## NbAg2Cu intermetallic (P4/mmm)
DFT (r2SCAN) results
remark: another spin order may be lower
magnetic moment: 2.91 μB/formula unit

## 2H-VS2
r2SCAN+rVV10 results
magnetic moment: 0.00 μB/formula unit

## MgS2O7 (P212121)
DFT (r2SCAN) results
net magnetisation: 0.00 μB per formula unit

## Au4Ge3 (I-43d)
DFT (PBEsol) results
magnetic moment: 0.00 μB/formula unit

## tetragonal rutile VO2
DFT (LDA) results
magnetic moment: 0.00 μB/formula unit

## DyFeAl4 intermetallic (Pmma)
DFT (r2SCAN) results
remark: 4f moments left out
total magnetic moment: 0.00 μB per formula unit

## Hf18Co5Sn3Si (Pm)
DFT (PBE) results
net moment: 0.00 μB/formula unit

## CaPdCd2 intermetallic (Pnma)
DFT (r2SCAN) results
total spin moment: 0.00 μB/formula unit

## Mn15Ni16Zn intermetallic (Fm-3m)
DFT (r2SCAN) results
net magnetic moment: 72.31 μB per formula unit

## SrIr2SiAs (P4/mmm)
DFT (r2SCAN) results
total magnetic moment per formula unit: 0.00 μB

## Ta3V3SiGe2 (P-62m)
DFT (r2SCAN) results
remark: another spin order may be lower
net magnetic moment: 3.79 μB per formula unit

## MgCo2Al intermetallic (P4/mmm)
DFT (r2SCAN) results
magnetic moment per formula unit: 0.00 μB